* CaRh6SiP3 in P-6m2, hexagonal: PBEsol with the coupling to phonons electronic specific heat coefficient γ 14.72 mJ/(mol K²)
* PdAgH2 in R-3m: PBEsol with the coupling to phonons electronic specific heat coefficient γ 1.98 mJ/(mol K²)